Computed values

formula, symmetry, system, theory, result, experiment
YZnAl2, "Cmcm, #63", -, DFT-r2SCAN, σ_abs/V for a small spherical nanoparticle in water at λ = 400–700 nm 11 μm²/μm³; σ_abs/V for a small spherical nanoparticle in water at λ = 700–1350 nm 4.0 μm²/μm³, -
Nb2MoB2, "P4/mbm, #127", -, DFT-r2SCAN, Nb-site Vzz 2.25 ×10²¹ V/m²; Nb-site field-gradient asymmetry parameter 0.80; unsigned quadrupole coupling constant (QCC) of Nb 17.4 MHz; highest-frequency Nb NQR line 2.74 MHz; Mo-site Vzz 2.82 ×10²¹ V/m²; Mo-site field-gradient asymmetry parameter 0.00, -
Sn3ZrO, "Pm-3m, #221", -, MACE-MPA-0 (machine-learned potential), incompressibility 139 GPa, -
CdSnSb2, "I-42d, #122", -, DFT-PBEsol, mean atomic volume 34.3 Å^3/atom, -
Y3Sc3IrGe2, "Amm2, #38", -, DFT-r2SCAN, logarithmic derivative of the magnetic moment with respect to volume 0.38; inverse volume compressibility 84.5 GPa, -
CuAu-ordered CuInS2, "P-4m2, #115", -, DFT-r2SCAN, pressure coefficient of the highest-frequency mode 6.2 cm-1/GPa; Gruneisen parameter of the highest phonon mode 1.50; γ_min for phonon modes with ω ≥ 50 cm-1 -1.2; bulk modulus B 74 GPa, "CuInS2 (chalcopyrite, I-42d): bulk modulus = 71.1 GPa"
MnFe6Ga6, "Immm, #71", -, DFT-r2SCAN, saturation magnetic polarisation Js 1.11 T; spin polarization at the Fermi level 37 %, -
BaP4Te2, Pnma, -, HSE06+SOC, thermoelectric power of the undoped crystal at 900 K with density-of-states scattering -733 μV/K, -
Cs3InBr6, "P42/m, #84", -, r²SCAN+rVV10, valence-band hole effective mass within the ab plane 6.7 m_e; hole mass parallel to the c-axis 7.4 m_e, -
CoAl5, "P4/mmm, #123", -, DFT-r2SCAN, (ρλ)_c 13.34 10⁻¹⁶ Ω m², -
U2SnS6, "C2/m, #12", -, r²SCAN+rVV10, U–S nearest-neighbor distance 2.61 Å; Sn–S nearest-neighbor distance 2.80 Å, -
Na2LiMn(CO3)(PO4), P21/m, -, DFT-HSE06, theoretical band gap Eg 5.22 eV, -
spinel CdAl2S4, Fd-3m, -, DFT-r2SCAN, S-site field-gradient asymmetry parameter 0.00; unsigned quadrupole coupling constant (QCC) of S 1.69 MHz; highest-frequency S NQR line 0.846 MHz, -
Nb4SnB3, "P63/mmc, #194", -, DFT-r2SCAN, CIE 1976 lightness 77; CIELAB a* -2; color parameter b* 1; CIELAB chroma C* 2, -
Rb3U2TiTe6, "C2/m, #12", -, r²SCAN+rVV10, mean atomic volume 36.4 Å^3/atom, -
CaWO4 (001) [I41/a]/LiCl (100) [Fm-3m] junction, -, -, r²SCAN+rVV10, work of separation (WoS) 0.718 J/m^2; shortest distance across the interface 2.00 Å; interface dipole barrier -0.0489 eV, -
Tc3Se4I, "P21/c, #14", -, DFT-HSE06, theoretical band gap Eg 1.45 eV, -
Cu4Sb4Se3STe4, "Pm, #6", -2% biaxial strain in the (001) plane, DFT-r2SCAN, "theoretical direct gap Eg,dir 0.650 eV", -
Hf2Zr2S5Se3, Pm, -, r²SCAN+D3(BJ), mean atomic volume 23.6 Å^3/atom, -
AuInTe2, "I-42m, #121", valence-band holes, HSE06+SOC, Seebeck coefficient S at T = 900 K and doping concentration 1e+18 cm⁻³ 719 μV/K; Seebeck coefficient S at T = 900 K and doping concentration 1e+19 cm⁻³ 521 μV/K; Seebeck coefficient S at T = 900 K and doping concentration 1e+20 cm⁻³ 324 μV/K; Seebeck coefficient S at T = 900 K and doping concentration 1e+21 cm⁻³ 141 μV/K, -
C22H30MgO10, P-1, -, r²SCAN+rVV10 shifted to the HSE06 gap, refractive index in the long-wavelength limit 1.65; electronic dielectric constant 2.72; refractive index n (λ = 589 nm) 1.68; birefringence in the long-wavelength limit 0.196; optical birefringence at 589 nm 0.222; Abbe coefficient 29, -
HfZrTi2S8, P3m1, -1% uniaxial strain along [11-20], HISS, "theoretical direct gap Eg,dir 1.626 eV", -
MgCu4Zn2Ga, P4/mmm, -, DFT-r2SCAN, E_f -0.10 eV per atom, -
Rb2SrCl6, C2/m, -, r²SCAN+SOC, VB spin splitting 0.00 meV; valence-band linear Rashba/Dresselhaus spin-splitting coefficient 0.00 eV Å; conduction-band spin splitting Δc 0.00 meV; spin-splitting parameter α of the conduction band 0.00 eV Å, -